magnesium niobate [C2/m]; PBEsol+DMFT; largest lasting moment of a d shell in the paramagnet: 0.020 μB; largest instantaneous moment of a d shell: 1.370 μB
magnesium cyanamide [R-3m], nickel substituting for magnesium ($\mathrm{Ni_{Mg}}$), 1 out of 16; PBEsol+DMFT; largest lasting moment of a d shell in the paramagnet: 1.811 μB; largest instantaneous moment of a d shell: 1.866 μB
VF3 [Pm-3m]; PBEsol+DMFT; largest lasting moment of a d shell in the paramagnet: 1.958 μB; largest instantaneous moment of a d shell: 2.078 μB
yttrium iron arsenide (YFe$_{4}$As$_{2}$) [P4$_{2}$/mnm]; PBEsol+DMFT; largest lasting moment of a d shell in the paramagnet: 1.460 μB; largest instantaneous moment of a d shell: 2.221 μB